Computed values

Ru₂Ta in Cmmm was studied in r²SCAN, where its lightness in the CIE L*a*b* color space equals 80, its redness (a*) equals -1, its CIELAB b* equals -2 and its chroma in the CIE L*a*b* colour space equals 2. Within r²SCAN, Sc4NiRh2Ga in R-3m is found to have a lightness in the CIE L*a*b* color space of 64, a redness (a*) of 7, a CIELAB b* of 0.00 and a chroma in the CIE L*a*b* colour space of 7. Within r²SCAN, Mg3WIr4 in P4/mmm is found to have a lightness in the CIE L*a*b* color space of 77, a redness (a*) of -1, a CIELAB b* of -3 and a chroma in the CIE L*a*b* colour space of 3. Within r²SCAN, Cu₂Pd₇La₃ in R-3m is found to have a lightness in the CIE L*a*b* color space of 80, a redness (a*) of 0.00, a CIELAB b* of 2 and a chroma in the CIE L*a*b* colour space of 2.